First-principles data

LaNI in C2/m, monoclinic by r2SCAN+rVV10 → cell volume V 318.8 Å³, number of formula units Z 4
TeMoO$_6$ in P4/mmm, tetragonal by PET-MAD-S 1.6 (machine-learned potential) → cell volume V 108.8 Å³, number of formula units Z 1
HgCd$_3$S$_2$Se$_2$ in P3m1, trigonal by Stillinger-Weber (force field) → cell volume V 210.3 Å³, number of formula units Z 1
alpha-MnMoO$_4$ in C2/m, monoclinic by B3LYP → cell volume V 709.9 Å³, number of atoms in the cell 48
MoWP2O8F2 in P-1 by PBEsol (remark: doubtful: the cells may be in different spin or electronic states, so their differences needn't come from the stated change) → cell volume V 188.0 Å³, number of formula units Z 1, volume per atom 13.43 Å³
KLiI$_2$ in Cmcm, orthorhombic by r2SCAN+rVV10 → cell volume V 583.5 Å³, number of formula units Z 4
NbTi$_3$C$_2$Si$_2$ in Pmm2, orthorhombic by SevenNet-l3i5 (machine-learned potential) → cell volume V (Z = 1) 108.4 Å³, volume per atom 13.55 Å³
ordered Hf$_{0.5}$Zr$_{0.5}$O$_2$ in P$\bar{4}$m2, tetragonal by SevenNet-0+D3(BJ) (machine-learned potential) → cell volume V 67.40 Å³, number of atoms in the cell 6
Sn$_4$SiC$_3$ in Pmm2, orthorhombic by r2SCAN → cell volume V (8 atoms) 152.0 Å³
Ni4RuTa3Te4 in P2/m by r2SCAN+rVV10 → cell volume V 457.7 Å³, number of atoms in the cell 24
Y$_2$Zr$_2$BiSb in Cmcm, orthorhombic by PBEsol → cell volume V 598.8 Å³, number of formula units Z 4, volume per atom 24.95 Å³
TlInS$_3$ in R3m, rhombohedral by MACE-MPA-0+D3(BJ) (machine-learned potential) → cell volume V (hexagonal axes, 15 atoms) 332.4 Å³
Li$_3$Ni$_4$O$_8$ in C2/m, monoclinic by r2SCAN+U → cell volume V (30 atoms) 265.2 Å³, volume per atom 8.840 Å³
Y$_2$ZnIn in P4/mmm, tetragonal by r2SCAN+rVV10+SOC → cell volume V 96.69 Å³, number of atoms in the cell 4
BaMg$_2$Pb$_2$ in P4/nmm, tetragonal by PET-OMat-S (machine-learned potential) → cell volume V 313.6 Å³, number of atoms in the cell 10, volume per atom 31.36 Å³
tetragonal InTe in I4/mcm, tetragonal by BEEF-vdW → cell volume V (16 atoms) 564.5 Å³
Y2SeO6 in I-42m by PET-MAD-S 1.6 (machine-learned potential) → cell volume V 242.9 Å³, number of atoms in the cell 18
YAg2Si2 in Fmmm by BEEF-vdW → cell volume V 376.0 Å³, number of atoms in the cell 20
IrSi in F$\bar{4}$3m, cubic by PBEsol → cell volume V (Z = 4) 149.2 Å³, volume per atom 18.65 Å³
CoPtSi$_4$ in R$\bar{3}$m, rhombohedral by r2SCAN+SOC → cell volume V (hexagonal axes, 18 atoms) 253.7 Å³
V$_3$RhPt$_4$ in Amm2, orthorhombic by PBEsol → cell volume V 221.9 Å³, number of atoms in the cell 16
ordered Sc$_{0.5}$Ga$_{0.5}$N in R$\bar{3}$m, rhombohedral by r2SCAN → cell volume V (hexagonal axes, 12 atoms) 125.2 Å³
Cs$_7$LiGe$_8$ in Pa$\bar{3}$, cubic by r2SCAN → cell volume V 2505 Å³, number of formula units Z 4, volume per atom 39.14 Å³
LiMgPd in Pnma, orthorhombic by PBE → cell volume V 195.2 Å³, number of atoms in the cell 12, volume per atom 16.27 Å³